Calculations on rhombohedral UTi2H6 (R3, no. 146) with r2SCAN yield a ΔE_f of -0.5 eV per atom.
With r2SCAN, we obtain for monoclinic RbLaMg4As4 (C2/c, no. 15) a volumetric mass density of 4.02 g cm⁻³, a signed distance to the hull of all other phases (positive above) of 15 meV atom⁻¹ and an E_coh per atom of 3.31 eV per atom.
Calculations on cubic AuBiIn (F-43m, no. 216) with r2SCAN yield a calculated band-gap energy of 0.0 eV.
With HSE (33% exact exchange) defect energies in mass action, we obtain for SnSe with 10^19.75 sodium dopant atoms per cubic centimetre, synthesized at 700 °C with the anion share set to 1 a log10 hole carrier concentration (cm-3) of 19.98, a log10 of the compensating charge concentration in cm⁻³ of 16.79, a log10 dopant solubility [cm^-3] of 20.07 and a dopant supersaturation of -0.101 eV.
With r2SCAN, we obtain for rhombohedral Ir3Pd3Pt4H2 (R-3m, no. 166) a volumetric mass density of 18.25 g cm⁻³, a signed distance to the hull of all other phases (positive above) of 36 meV atom⁻¹, an E_coh per atom of 5.10 eV per atom and a N(E_F) of 0.84 per eV per atom.
With r2SCAN+U, at the ground state's structure, we obtain for beta-KSiH3 an estimated E_CBM − E_5d for Eu²⁺ of 0.96 eV.
Calculations on trigonal YScGaN3 (P3m1, no. 156) with PBE+SOC yield a direction-averaged hole mass m_h (harmonic mean) of 0.647 m_e.
With G0W0@r2SCAN, we obtain for rhombohedral Ba2MgB6O12 (R-3, no. 148) a calculated minimum direct gap minus fundamental gap from G0W0, excluding exciton binding of 0.37 eV.